ordered MgTe₀.₂Se₀.₈ (I-4m2), Mg_Te–Te_Mg double antisite, charge: 0 | r2SCAN+rVV10 (remark: ends as another defect, in which an exchanged atom lies far from the site that it was given) | total energy change on exchanging the positions of two nearby atoms 5.22 eV
Y5Rh2In4 (Pbam), In and Rh on each other's sites, charge: 0 | r2SCAN | total energy change on exchanging the positions of two nearby atoms 1.52 eV
rock-salt PbSe, Pb_Se–Se_Pb double antisite, charge: 0 | r2SCAN+rVV10 | total energy change on exchanging the positions of two nearby atoms 3.96 eV
gadolinium yttrium oxide GdY₇O₁₂ (I2₁2₁2₁), Gd_Y–Y_Gd double antisite, charge: 0 | r2SCAN | total energy change on exchanging the positions of two nearby atoms 0.00 eV
SnNbS2 (P63/mmc), Nb and Sn on each other's sites, charge: 0 | r2SCAN | total energy change on exchanging the positions of two nearby atoms 5.37 eV
intermetallic LaIr₂Zn₂ (P4/mmm), Ir_Zn–Zn_Ir double antisite, charge: 0 | r2SCAN | total energy change on exchanging the positions of two nearby atoms 0.82 eV
RuN2 (Pnnm), N and Ru on each other's sites, charge: 0 | r2SCAN (remark: ends as another defect, in which an exchanged atom lies far from the site that it was given) | total energy change on exchanging the positions of two nearby atoms 3.63 eV
strontium oxide SrO₂ (I4/mmm), O_Sr–Sr_O double antisite, charge: 0 | r2SCAN (remark: ends as another defect, in which an exchanged atom lies far from the site that it was given) | total energy change on exchanging the positions of two nearby atoms 6.96 eV
Al2SbP (I-42d), Al and Sb on each other's sites, charge: 0 | r2SCAN+rVV10 | total energy change on exchanging the positions of two nearby atoms 3.33 eV
Cr3Si-type NiV₃, single Ni ↔ V site swap, charge: 0 | r2SCAN | total energy change on exchanging the positions of two nearby atoms 0.63 eV
rhombohedral B₄C, B_C–C_B double antisite, charge: 0 | r2SCAN | total energy change on exchanging the positions of two nearby atoms -0.79 eV
intermetallic MgNi₆Ga₅ (Cmmm), Ga_Mg–Mg_Ga double antisite, charge: 0 | r2SCAN | total energy change on exchanging the positions of two nearby atoms -0.01 eV
Mn2Al3 (P4132), Al and Mn on each other's sites, charge: 0 | r2SCAN | total energy change on exchanging the positions of two nearby atoms 0.30 eV
scheelite SrWO4 (I41/a), Sr and W on each other's sites, charge: 0 | r2SCAN (remark: ends as another defect, in which an exchanged atom lies far from the site that it was given) | total energy change on exchanging the positions of two nearby atoms 5.94 eV
Heusler GaPd₂Sc, Ga_Pd–Pd_Ga double antisite, charge: 0 | r2SCAN | total energy change on exchanging the positions of two nearby atoms 1.13 eV
LaS2 (Pnma), La and S on each other's sites, charge: 0 | r2SCAN (remark: ends as another defect, in which an exchanged atom lies far from the site that it was given) | total energy change on exchanging the positions of two nearby atoms 6.24 eV
niobium boride Nb₂B₃ (Cmcm), B_Nb–Nb_B double antisite, charge: 0 | r2SCAN (remark: ends as another defect, in which an exchanged atom lies far from the site that it was given) | total energy change on exchanging the positions of two nearby atoms 8.23 eV
yttrium cobalt boride YCo₁₂B₆ (R-3m), B_Co–Co_B double antisite, charge: 0 | r2SCAN | total energy change on exchanging the positions of two nearby atoms 2.29 eV
L12 Mn3Ir (Pm-3m), Ir and Mn on each other's sites, charge: 0 | r2SCAN | total energy change on exchanging the positions of two nearby atoms 0.89 eV
L10 GaMn, Ga_Mn–Mn_Ga double antisite, charge: 0 | r2SCAN | total energy change on exchanging the positions of two nearby atoms 1.05 eV
ordered Hg₀.₅Cd₀.₅S (Pna2₁), Cd_Hg–Hg_Cd double antisite, charge: 0 | r2SCAN+rVV10 | total energy change on exchanging the positions of two nearby atoms -0.01 eV